2H-WSe2 [P63/mmc]
functional: LDA
volume of the unit cell (6 atoms): 116.7 Å³

Nb3S2 [I4/mmm]
functional: r²SCAN+D4
unit cell volume: 175.5 Å³
number of atoms in the cell: 10

In₄Sc₄Te₇Se [R3m, No. 160]
functional: PBEsol
cell volume V (hexagonal axes, 48 atoms): 1374 Å³

intermetallic Ru₇Rh₂Pt₅ [P3m1, No. 156]
functional: PBEsol
unit-cell volume: 196.0 Å³
number of formula units Z: 1

RbKZrCl6 [I-4]
functional: r2SCAN
unit-cell volume: 526.8 Å³
number of atoms in the cell: 18

intermetallic SrPdIn₃ [Pnma, No. 62]
functional: r2SCAN
conventional cell volume (20 atoms): 500.0 Å³
volume per atom: 25.00 Å³

titanium hafnium oxide (Ti₃HfO) [Pm3̄m, No. 221]
functional: r²SCAN+rVV10
unit cell volume (Z = 1): 74.65 Å³
volume per atom: 14.93 Å³

titanium iridium silicide (TiIrSi) [Pnma, No. 62]
functional: r2SCAN
unit cell volume: 173.5 Å³
number of formula units Z: 4
volume per atom: 14.46 Å³

In4SnGeSe8 [R3m]
functional: r²SCAN+rVV10
unit-cell volume (hexagonal axes): 1153 Å³
number of formula units Z: 3

lanthanum nickel tin sulfide (La₂NiSnS₆) [P2₁/c, No. 14]
functional: r²SCAN+rVV10
volume of the conventional unit cell: 822.0 Å³
number of atoms in the cell: 40

potassium sodium bromide (KNa₄Br₅) [R3̄m, No. 166]
functional: HSE06
unit-cell volume (hexagonal axes): 862.0 Å³
number of formula units Z: 3
volume per atom: 28.73 Å³

intermetallic Mg₂NiAg [Fm3̄m, No. 225]
functional: PBEsol
unit-cell volume (16 atoms): 251.0 Å³
volume per atom: 15.69 Å³